{"formula": "In₄Ag₃", "sg": "P-3", "xc": "DFT (r2SCAN)", "avg. Bader vol. (Ag) [Å3]": 21.1, "avg. Bader vol. (In) [Å3]": 22.6}
{"formula": "Rh₃Ba₈S", "sg": "R-3m", "xc": "r²SCAN+rVV10", "avg. Bader vol. (Ba) [Å3]": 43.3, "avg. Bader vol. (Rh) [Å3]": 41.1, "avg. Bader vol. (S) [Å3]": 35.7}
{"formula": "V₂BaAs₂", "sg": "I4/mmm", "xc": "DFT (r2SCAN)", "avg. Bader vol. (Ba) [Å3]": 26.5, "avg. Bader vol. (V) [Å3]": 13.1, "avg. Bader vol. (As) [Å3]": 29.3}
{"formula": "AlGaNi₂Fe₂Ti₂", "sg": "P-4m2", "xc": "DFT (r2SCAN)", "avg. Bader vol. (Ti) [Å3]": 9.4, "avg. Bader vol. (Fe) [Å3]": 15.0, "avg. Bader vol. (Ni) [Å3]": 15.4, "avg. Bader vol. (Ga) [Å3]": 13.5, "avg. Bader vol. (Al) [Å3]": 7.0}
{"formula": "C₁₁H₁₂O₅S", "sg": "P-1", "xc": "r²SCAN+rVV10", "avg. Bader vol. (C) [Å3]": 9.4, "avg. Bader vol. (H) [Å3]": 5.4, "avg. Bader vol. (O) [Å3]": 18.1, "avg. Bader vol. (S) [Å3]": 6.9}
{"formula": "Cu₂BaS₂", "sg": "I4₁/amd", "xc": "DFT (r2SCAN)", "avg. Bader vol. (Ba) [Å3]": 27.0, "avg. Bader vol. (Cu) [Å3]": 20.2, "avg. Bader vol. (S) [Å3]": 28.8}
{"formula": "Al₂Cu₂PdCoTi₂", "sg": "P-4m2", "xc": "DFT (r2SCAN)", "avg. Bader vol. (Ti) [Å3]": 9.9, "avg. Bader vol. (Co) [Å3]": 18.2, "avg. Bader vol. (Pd) [Å3]": 22.0, "avg. Bader vol. (Cu) [Å3]": 16.1, "avg. Bader vol. (Al) [Å3]": 8.3}
{"formula": "Al₃Ti₂Zr", "sg": "Cmmm", "xc": "DFT (r2SCAN)", "avg. Bader vol. (Zr) [Å3]": 17.4, "avg. Bader vol. (Ti) [Å3]": 13.2, "avg. Bader vol. (Al) [Å3]": 19.9}
{"formula": "Sn₄InV", "sg": "P4/mcc", "xc": "DFT (r2SCAN)", "avg. Bader vol. (V) [Å3]": 13.1, "avg. Bader vol. (In) [Å3]": 24.6, "avg. Bader vol. (Sn) [Å3]": 27.0}
{"formula": "SnIn₄Ag", "sg": "Fddd", "xc": "DFT (r2SCAN)", "avg. Bader vol. (Ag) [Å3]": 22.5, "avg. Bader vol. (In) [Å3]": 24.8, "avg. Bader vol. (Sn) [Å3]": 27.9}
{"formula": "Eu2Hf2O7", "sg": "Fd-3m", "xc": "DFT (r2SCAN)", "avg. Bader vol. (Eu) [Å3]": 15.2, "avg. Bader vol. (Hf) [Å3]": 9.9, "avg. Bader vol. (O) [Å3]": 13.9}
{"formula": "SnPd₁₄Cr", "sg": "P4/mmm", "xc": "DFT (r2SCAN)", "avg. Bader vol. (Cr) [Å3]": 10.8, "avg. Bader vol. (Pd) [Å3]": 15.5, "avg. Bader vol. (Sn) [Å3]": 14.6}
{"formula": "GaZnMg₂", "sg": "P4/mmm", "xc": "DFT (r2SCAN)", "avg. Bader vol. (Mg) [Å3]": 6.5, "avg. Bader vol. (Zn) [Å3]": 28.5, "avg. Bader vol. (Ga) [Å3]": 30.5}
{"formula": "CuIn4", "sg": "I4/mmm", "xc": "DFT (r2SCAN)", "avg. Bader vol. (Cu) [Å3]": 16.4, "avg. Bader vol. (In) [Å3]": 25.6}
{"formula": "C₁₆H₂₀N₁₀O₈Zn", "sg": "P-1", "xc": "r²SCAN+rVV10", "avg. Bader vol. (Zn) [Å3]": 8.9, "avg. Bader vol. (C) [Å3]": 8.9, "avg. Bader vol. (O) [Å3]": 17.7, "avg. Bader vol. (N) [Å3]": 13.3, "avg. Bader vol. (H) [Å3]": 4.3}
{"formula": "Pt₂LaCa₂", "sg": "P2₁/m", "xc": "DFT (r2SCAN)", "avg. Bader vol. (Ca) [Å3]": 18.2, "avg. Bader vol. (La) [Å3]": 22.7, "avg. Bader vol. (Pt) [Å3]": 40.2}
{"formula": "Zn₆CuLi", "sg": "Pmm2", "xc": "DFT (r2SCAN)", "avg. Bader vol. (Li) [Å3]": 3.2, "avg. Bader vol. (Cu) [Å3]": 13.4, "avg. Bader vol. (Zn) [Å3]": 15.1}
{"formula": "Al₄ZnCu₃La₂", "sg": "P-4m2", "xc": "DFT (r2SCAN)", "avg. Bader vol. (La) [Å3]": 22.4, "avg. Bader vol. (Cu) [Å3]": 23.6, "avg. Bader vol. (Zn) [Å3]": 21.4, "avg. Bader vol. (Al) [Å3]": 13.2}
{"formula": "AuAs₂Te", "sg": "P2/m", "xc": "DFT (r2SCAN)", "avg. Bader vol. (Au) [Å3]": 22.2, "avg. Bader vol. (As) [Å3]": 20.8, "avg. Bader vol. (Te) [Å3]": 26.7}
{"formula": "La3Pd2Pt", "sg": "Cmmm", "xc": "DFT (r2SCAN)", "avg. Bader vol. (La) [Å3]": 21.8, "avg. Bader vol. (Pd) [Å3]": 26.7, "avg. Bader vol. (Pt) [Å3]": 29.0}
{"formula": "TlOsHCl6", "sg": "Cm", "xc": "r²SCAN+rVV10", "avg. Bader vol. (Tl) [Å3]": 31.6, "avg. Bader vol. (Os) [Å3]": 13.6, "avg. Bader vol. (H) [Å3]": 2.4, "avg. Bader vol. (Cl) [Å3]": 27.9}
{"formula": "beta-magnesium silver antimonide", "xc": "DFT (r2SCAN)", "avg. Bader vol. (Mg) [Å3]": 7.1, "avg. Bader vol. (Ag) [Å3]": 21.2, "avg. Bader vol. (Sb) [Å3]": 38.3}
{"formula": "La4ScGa5", "sg": "P4/mmm", "xc": "DFT (r2SCAN)", "avg. Bader vol. (La) [Å3]": 24.5, "avg. Bader vol. (Sc) [Å3]": 12.9, "avg. Bader vol. (Ga) [Å3]": 27.9}
{"formula": "ZnCuTi", "sg": "P-62m", "xc": "DFT (r2SCAN)", "avg. Bader vol. (Ti) [Å3]": 11.0, "avg. Bader vol. (Cu) [Å3]": 15.7, "avg. Bader vol. (Zn) [Å3]": 15.1}
{"formula": "InLiFr₂As₂", "sg": "Ibam", "xc": "r²SCAN+rVV10", "avg. Bader vol. (Fr) [Å3]": 42.4, "avg. Bader vol. (Li) [Å3]": 4.2, "avg. Bader vol. (In) [Å3]": 21.6, "avg. Bader vol. (As) [Å3]": 40.3}
{"formula": "ZrHfLaN₃", "sg": "P2₁/m", "xc": "DFT (r2SCAN)", "avg. Bader vol. (La) [Å3]": 18.7, "avg. Bader vol. (Hf) [Å3]": 12.4, "avg. Bader vol. (Zr) [Å3]": 12.5, "avg. Bader vol. (N) [Å3]": 13.4}
{"formula": "Al₅Pd₆Hf", "sg": "Immm", "xc": "DFT (r2SCAN)", "avg. Bader vol. (Hf) [Å3]": 12.3, "avg. Bader vol. (Pd) [Å3]": 21.6, "avg. Bader vol. (Al) [Å3]": 7.6}
{"formula": "LaMgGe", "sg": "P4/nmm", "xc": "DFT (r2SCAN)", "avg. Bader vol. (La) [Å3]": 27.5, "avg. Bader vol. (Mg) [Å3]": 7.2, "avg. Bader vol. (Ge) [Å3]": 39.9}
{"formula": "hexagonal Laves phase Be₂Re", "xc": "DFT (r2SCAN)", "avg. Bader vol. (Re) [Å3]": 22.5, "avg. Bader vol. (Be) [Å3]": 2.1}
{"formula": "ordered Hf₀.₅Ti₁.₅Nb", "sg": "C2/m", "xc": "DFT (r2SCAN)", "avg. Bader vol. (Hf) [Å3]": 19.6, "avg. Bader vol. (Ti) [Å3]": 14.2, "avg. Bader vol. (Nb) [Å3]": 24.3}
{"formula": "ScLa₂Ge₂", "sg": "P4/mbm", "xc": "DFT (r2SCAN)", "avg. Bader vol. (La) [Å3]": 25.0, "avg. Bader vol. (Sc) [Å3]": 20.5, "avg. Bader vol. (Ge) [Å3]": 30.4}
{"formula": "Zn₂Cu₂Mg", "sg": "R-3m", "xc": "DFT (r2SCAN)", "avg. Bader vol. (Mg) [Å3]": 5.4, "avg. Bader vol. (Cu) [Å3]": 15.9, "avg. Bader vol. (Zn) [Å3]": 15.5}